Computed values

[r²SCAN] MoN2Zn (P6_3mc): volume of the unit cell (8 atoms) = 83.76 Å³
[r2SCAN+rVV10] Cl5CuLi4 (P6_3mc): volume of the unit cell = 395.2 Å³, number of atoms in the cell = 20
[r²SCAN] ScTiGe (P4/nmm): volume of the unit cell (Z = 2) = 111.0 Å³
[MACE-MPA-0+D3(BJ) (machine-learned potential)] Hg2GeTe4 (I-4): volume of the unit cell (14 atoms) = 451.3 Å³
[r²SCAN] AlCr4N3 (P6_3/mmc): volume of the unit cell = 168.0 Å³, number of atoms in the cell = 16
[PBEsol] Co2Al2Si (P-3m1): volume of the unit cell = 63.22 Å³, number of atoms in the cell = 5
[LAK] W (Im-3m): volume of the unit cell (2 atoms) = 32.34 Å³
[r²SCAN] MoNbW (P3m1): volume of the unit cell = 49.17 Å³, number of formula units Z = 1, volume per atom = 16.39 Å³